crystal	symmetry	theory	remark	bulk-to-shear modulus ratio	longitudinal elastic wave velocity (v$_l$) [km s⁻¹]	shear wave velocity [km s⁻¹]	mean sound speed [km s⁻¹]	Θ$_D$ [K]	theoretical minimum κ$_L$ [W m-1 K-1]
Cu$_2$Pd$_9$Nb	P4/mmm	DFT-r2SCAN	metallic, and in good metals electrons carry most of the heat	3.01	4.87	2.34	2.63	320	0.89